crystal  symmetry  theory  result  lab value
B3 magnesium selenide  -  DFT-PBEsol  ΔE relative to the B1 phase 50.15 meV/atom  -
NaF (sodium fluoride)  P6$_{3}$/mmc  r2SCAN+rVV10  ΔE relative to the B1 phase 79.75 meV/atom; VRH Poisson's ratio 0.371  NaF (NaCl structure, Fm-3m): Poisson's ratio 0.236 (polycrystal, 298 K, Voigt-Reuss-Hill average of single-crystal constants, from single-crystal elastic constants)